[r2SCAN meta-GGA] orthorhombic LiCuCN2 [Pccm, orthorhombic]: magnetic moment per formula unit = 0.00 μB
[r2SCAN meta-GGA] orthorhombic VO [Pbcm, orthorhombic]: magnetic moment per formula unit = 0.00 μB
[r2SCAN meta-GGA] monoclinic La2Be2O5 [C2/c, monoclinic]: magnetic moment per formula unit = 0.00 μB
[DFT-LDA] monoclinic Rh6NiCu [C2/m, monoclinic]: magnetic moment per formula unit = 0.92 μB
[r2SCANh] rhombohedral RbNdS2 [R-3m, rhombohedral] (remark: 4f moments left out): magnetic moment per formula unit = 0.00 μB
[DFT-LDA] Co5Ir [P4/mmm] (remark: another spin order may be lower): magnetic moment per formula unit = 7.67 μB
[WC] orthorhombic MnFeB2 [Pmc21, orthorhombic]: magnetic moment per formula unit = 3.09 μB
[r2SCAN meta-GGA] CeThOs4B4 [F222] (remark: the magnetic order is undecided): magnetic moment per formula unit = 0.64 μB
[r2SCAN+rVV10] monoclinic AgAlTeSe [Cc, monoclinic]: magnetic moment per formula unit = 0.00 μB
[DFT (PBE)] cubic AlFe2 [Fd-3m, cubic] (remark: another spin order may be lower): magnetic moment per formula unit = 3.21 μB
[r2SCAN+U] triclinic K2CuCoCl6 [P-1, triclinic]: magnetic moment per formula unit = 0.00 μB
[DFT (PBE)] hexagonal YCoP [P63/mmc, hexagonal]: magnetic moment per formula unit = 0.20 μB
[PBE+U] rhombohedral BaMn2V2O8 [R-3, rhombohedral]: magnetic moment per formula unit = 0.00 μB
[r2SCAN+rVV10] RbH2I3O9 [P1]: magnetic moment per formula unit = 0.00 μB
[r2SCAN meta-GGA] MnGa2Se2S2 [P1]: magnetic moment per formula unit = 0.00 μB
[r2SCAN meta-GGA] RuCoNi2Al4 [Pmmm]: magnetic moment per formula unit = 0.41 μB
[r2SCAN+D3] Zr13Te18 [P-31m] (remark: the magnetic order is undecided): magnetic moment per formula unit = 0.00 μB
[r2SCAN meta-GGA] BaTa2O3(AsO4)2 [R-3m]: magnetic moment per formula unit = 0.00 μB
[r2SCAN meta-GGA] monazite-type YPO4: magnetic moment per formula unit = 0.00 μB
[r2SCAN meta-GGA] orthorhombic TaPt3 [Pmmn, orthorhombic]: magnetic moment per formula unit = 0.00 μB
[r2SCAN meta-GGA] rhombohedral LiMnF3 [R3, rhombohedral]: magnetic moment per formula unit = 2.5 μB
[r2SCAN meta-GGA] trigonal MgCdPdF6 [P-31c, trigonal]: magnetic moment per formula unit = 0.00 μB
[DFT (PBEsol)] cubic NbMnRuIr [F-43m, cubic]: magnetic moment per formula unit = 4.74 μB
[r2SCAN meta-GGA] SrLa2O4 [Fd-3m]: magnetic moment per formula unit = 0.00 μB